Formula, Symmetry, Functional, Result
Ba4MnAs4, "P42/nmc, tetragonal", r2SCAN+rVV10, m(Mn) 3.47 μ_B; m(As) -0.12 μ_B
Sr2La6Cu3IrO16, "C2/m, monoclinic", r2SCAN+U, m(Ir) 0.49 μ_B
CsBaPuBr6, P-31c, r2SCAN+U, m(Pu) 4.81 μ_B
SrEu2SbBr3, "P4/mmm, tetragonal", r2SCAN+rVV10, m(Eu) 6.90 μ_B; m(Sb) -0.07 μ_B
Ba3GdScS6, "R-3c, rhombohedral", r2SCAN+rVV10, m(Gd) 6.97 μ_B
CsCuInCl6, "C2, monoclinic", r2SCAN+rVV10, m(Cu) 0.59 μ_B
UCr2Si2, "I4/mmm, tetragonal", r²SCAN, m(U) 2.25 μ_B
Y6NiGa2, P-62m, r²SCAN, m(Ni) 0.12 μ_B; m(Ga) -0.11 μ_B
MnAu4Zn3, "I4/mmm, tetragonal", r²SCAN, m(Mn) 4.15 μ_B
Ca2NiAtO6, P21/c, r2SCAN+U, m(Ni) 1.60 μ_B; m(At) -0.06 μ_B
Tl3UBr6, "P21/c, monoclinic", r2SCAN+U, m(U) 2.78 μ_B
CuRhO3, "Cmmm, orthorhombic", r²SCAN, m(Rh) 0.20 μ_B